{"formula": "ordered Ta₀.₅Nb₀.₅Mo", "sg": "P4/mmm", "xc": "r2SCAN meta-GGA", "nearest neighbours (Nb–Mo) [Å]": 2.78, "nearest neighbours (Ta–Mo) [Å]": 2.79}
{"formula": "amorphous Si85Mg15 oxide", "xc": "r²SCAN+rVV10", "remark": "a learned potential made the glass", "mean Born charge (Mg) [e]": 1.96, "mean Born charge (O) [e]": -1.61, "mean Born charge (Si) [e]": 3.16}